Computed values

We ran r²SCAN on NiRhO3 [R3c] and found that its volume of the unit cell (hexagonal axes, 30 atoms) is 294.0 Å³.
We ran GGA-PBE on ordered FeGa0.5Al0.5 [P4/mmm] and found that its volume of the unit cell (4 atoms) is 47.99 Å³.
When Mg2CdO3 [P-3m1] is calculated with GGA-PBEsol, the volume of the unit cell (6 atoms) is 63.30 Å³.
We ran r²SCAN on Cu2ZnZrS4 [Pmn2_1] and found that its volume of the unit cell (16 atoms) is 318.6 Å³.
When Ni2Cu2Al3 [R3m] is calculated with r²SCAN, the volume of the unit cell (hexagonal axes) is 265.7 Å³, the number of formula units Z is 3 and the volume per atom is 12.65 Å³.
We ran GGA-PBEsol on Zr5Al2C2N [R-3m] and found that its volume of the unit cell (hexagonal axes) is 475.6 Å³ and its number of formula units Z is 3.
We ran rev-vdW-DF2 on PdI2Br2 [Pbam] and found that its volume of the unit cell (Z = 2) is 303.4 Å³ and its volume per atom is 30.34 Å³.
When ZrCoZnIn [F-43m] is calculated with HSE, the volume of the unit cell is 257.2 Å³, the number of formula units Z is 4 and the volume per atom is 16.08 Å³.
When HgPbF6 [P-3] is calculated with GGA-PBEsol, the volume of the unit cell (24 atoms) is 472.3 Å³.
When SrMgPd4Sn2 [R-3m] is calculated with GGA-PBEsol, the volume of the unit cell (hexagonal axes) is 469.8 Å³ and the number of atoms in the cell is 24.
We ran GGA-PBEsol on CoPtIr2Si4 [Pm] and found that its volume of the unit cell (Z = 1) is 109.3 Å³.
When BeHgCdSe3 [Imm2] is calculated with HSE, the volume of the unit cell is 295.7 Å³, the number of atoms in the cell is 12 and the volume per atom is 24.64 Å³.
When Rb2InScS4 [P-3m1] is calculated with optB88-vdW, the volume of the unit cell is 202.0 Å³ and the number of atoms in the cell is 8.
When Ca4NiO5 [R-3m] is calculated with r²SCAN+U, the volume of the unit cell (hexagonal axes, Z = 6) is 759.6 Å³ and the volume per atom is 12.66 Å³.
When BaSnN3 [Pm-3m] is calculated with PET-MAD-S 1.6 (machine-learned potential), the volume of the unit cell is 76.24 Å³, the number of atoms in the cell is 5 and the volume per atom is 15.25 Å³.
We ran r²SCAN on Cs2ZnH4 [Pnma] and found that its volume of the unit cell (28 atoms) is 598.1 Å³ and its volume per atom is 21.36 Å³.
We ran GFN1-xTB (tight binding) on CGe3Si6 [Imm2] and found that its volume of the unit cell (Z = 2) is 410.9 Å³.
We ran PET-MAD-S 1.6 (machine-learned potential) on Hg4S3Te [P3m1] and found that its volume of the unit cell is 226.5 Å³ and its number of formula units Z is 1.
When Ta4Nb4C5P3 [Cm] is calculated with GGA-PBE, the volume of the unit cell is 428.9 Å³ and the number of formula units Z is 2.
When IrIn3 [Cmcm] is calculated with r²SCAN, the volume of the unit cell (Z = 4) is 334.4 Å³ and the volume per atom is 20.90 Å³.
We ran GGA-PBEsol on Ta2V3Mn [R-3m] and found that its volume of the unit cell (hexagonal axes) is 254.6 Å³, its number of atoms in the cell is 18 and its volume per atom is 14.14 Å³.
We ran GGA-PBEsol on HfZrSi2O8 [Pmm2] and found that its volume of the unit cell is 134.2 Å³, its number of atoms in the cell is 12 and its volume per atom is 11.18 Å³.
We ran GGA-PBEsol on Mo2AuC [P6_3/mmc] and found that its volume of the unit cell (Z = 2) is 109.4 Å³.
When zinc-blende SiGe is calculated with LDA, the volume of the unit cell is 166.1 Å³ and the number of formula units Z is 4.
When Mg5Zn3SSe7 [R3m] is calculated with vdW-DF-cx, the volume of the unit cell (hexagonal axes, 48 atoms) is 1213 Å³.
We ran r²SCAN+rVV10 on Rb3Ca2Cl7 [I4/mmm] and found that its volume of the unit cell is 757.0 Å³, its number of atoms in the cell is 24 and its volume per atom is 31.54 Å³.
We ran r²SCAN+rVV10 on BaSn2As2 [R-3m] and found that its volume of the unit cell (hexagonal axes) is 438.2 Å³ and its number of atoms in the cell is 15.
We ran PBE+D3 on chalcopyrite CuInSe2 [I-42d] and found that its volume of the unit cell (Z = 4) is 394.9 Å³ and its volume per atom is 24.68 Å³.
We ran GGA-PBEsol on Sr3Ti2SnO9 [P-3m1] and found that its volume of the unit cell (Z = 1) is 184.5 Å³.
When Zr2S3Se [P3m1] is calculated with PBE+D3(BJ), the volume of the unit cell is 135.9 Å³ and the number of formula units Z is 1.
When NiThO [Cmcm] is calculated with GGA-PBEsol, the volume of the unit cell is 198.1 Å³ and the number of atoms in the cell is 12.
We ran GGA-PBEsol on Ru3CdAl4 [Pmmm] and found that its volume of the unit cell is 112.2 Å³, its number of formula units Z is 1 and its volume per atom is 14.03 Å³.